First-principles data

Calculations on In3AsSb2 [Cm] with PBEsol yield a unit-cell volume of 299.7 Å³ and a number of atoms in the cell of 12. Calculations on RbCuS [Cmcm] with HSE06 yield a unit-cell volume of 424.4 Å³ and a number of atoms in the cell of 12. With PBEsol, we obtain for VMoF6 [R-3] a unit-cell volume (hexagonal axes) of 317.5 Å³, a number of formula units Z of 3 and a volume per atom of 13.23 Å³. With r²SCAN+rVV10, we obtain for SnAs2Te4 [R-3m] a unit-cell volume (hexagonal axes, 21 atoms) of 610.9 Å³. Calculations on AsSe2 [C2] with r²SCAN+rVV10 yield a unit-cell volume of 635.5 Å³ and a number of formula units Z of 8. Calculations on Na2ZnSnS4 [I-42m] with PBEsol yield a unit-cell volume of 392.0 Å³ and a number of formula units Z of 2. Calculations on Sr2Mn2OS2F2 [I4/mmm] with r²SCAN yield a unit-cell volume of 303.6 Å³, a number of atoms in the cell of 18 and a volume per atom of 16.87 Å³. With r²SCAN, we obtain for HfZr2O6 [Pbca] a unit-cell volume of 807.1 Å³, a number of formula units Z of 8 and a volume per atom of 11.21 Å³. With r²SCAN+D3(BJ), we obtain for NbMoW2Se8 [Pmm2] a unit-cell volume (Z = 1) of 249.9 Å³. With r²SCAN, we obtain for Ca2InO3F [P4/nmm] a unit-cell volume of 203.2 Å³ and a number of atoms in the cell of 14. With r²SCAN, we obtain for La2MgSiO6 [R-3] a unit-cell volume (hexagonal axes, 30 atoms) of 331.8 Å³. Calculations on Zr2B3 [Cmcm] with r²SCAN+rVV10 yield a unit-cell volume of 230.2 Å³ and a number of atoms in the cell of 20. With LDA, we obtain for cubic CsCdCl3 a unit-cell volume (Z = 1) of 135.6 Å³ and a volume per atom of 27.11 Å³. Calculations on RbKMgH4 [I4mm] with r²SCAN+rVV10 yield a unit-cell volume (14 atoms) of 227.1 Å³. Calculations on LuScAu2O6 [P2/m] with LDA yield a unit-cell volume of 130.5 Å³ and a number of formula units Z of 1. Calculations on LuWN3 [P2_1/m] with r²SCAN yield a unit-cell volume of 146.9 Å³ and a number of atoms in the cell of 10.